Simulation summary

Compound; Symmetry; Method; Result
monoclinic MgMnTi(PO4)3; Cc, no. 9; r2SCAN+U; "m*_DOS (electrons) 2.6 mₑ; 300 K effective density of conduction-band states NC 1e+20 cm^-3; energy separation to the next conduction band of the same spin 0.35 eV; energy distance to the bottom of the conduction band of opposite spin 1.02 eV; effective mass of holes 3.2 mₑ; hole DOS mass mdh 2.3 mₑ"
orthorhombic La2SnO2S3; Pnma, no. 62; DFT-r2SCAN; "m*_DOS (electrons) 0.59 mₑ; 300 K effective density of conduction-band states NC 1.2e+19 cm^-3; energy distance from the lowest conduction band to the next 0.11 eV; effective mass of holes 1.3 mₑ; hole DOS mass mdh 1.5 mₑ; valence band effective density of states Nv at 300 K 4.8e+19 cm^-3"